Computed values

GaPdU in P-62m
functional: DFT-r2SCAN
states at the Fermi level: 0.99 per eV per atom